Calculated properties

r²SCAN gives Cr4CH3 [R-3m] a volume of the conventional unit cell (hexagonal axes, 24 atoms) of 189.1 Å³. r²SCAN gives Ta₂NbRu [No. 225] a volume of the unit cell of 265.1 Å³ and a number of atoms in the cell of 16. optB88-vdW gives RuAgGaAl [No. 216] a unit cell volume (16 atoms) of 239.4 Å³. PBE predicts that AgCu2Ti [F-43m] has a conventional cell volume (Z = 4) of 234.1 Å³.